DFT-HSE06 predicts that TlSnSeCl (Pmmn, orthorhombic) has a calculated minimum direct band gap of 1.31 eV. DFT-HSE06 predicts that CuNi2O3 (C2/m, monoclinic) has a calculated minimum direct band gap of 3.42 eV and a mass per unit volume of 6.76 g/cm3. DFT-HSE06 predicts that Li2CdZnSb2 (I-42d, tetragonal) has a calculated minimum direct band gap of 1.30 eV. DFT-HSE06 gives copper diphosphide (P2_1/c, monoclinic) a calculated minimum direct band gap of 1.72 eV and a mass per unit volume of 4.17 g/cm3. As measured, CuP2 (P21/c) has a density of 4.2 g/cm³ (CuP2 type, 298 K). DFT-PBE predicts that AgYS2 (I41md) has a calculated minimum direct band gap of 1.89 eV. r²SCAN+U predicts that SrAcMnFeO6 (P4/nmm, tetragonal) has a calculated minimum direct band gap of 2.07 eV. DFT-HSE06 gives PbAl2GeO6 (R-3) a calculated minimum direct band gap of 5.02 eV. HSE06+D3 gives GaSeBr (Pmn2_1, orthorhombic) a calculated minimum direct band gap of 3.32 eV, a mass per unit volume of 4.74 g/cm3 and an E_hull (compound itself excluded from the hull) of -32 meV/atom. Measurements on GaSeBr (phase not stated) find a density of 3.96 g/cm³. DFT-HSE06 gives Hg2AlPSe2 (Imm2, orthorhombic) a calculated minimum direct band gap of 1.06 eV and a mass per unit volume of 6.61 g/cm3. DFT-HSE06 predicts that Cs2RbAuGe4 (Pmmn, orthorhombic) has a calculated minimum direct band gap of 1.39 eV. DFT-HSE06 predicts that CsNbI6 (F-43m, cubic) has a calculated minimum direct band gap of 1.23 eV.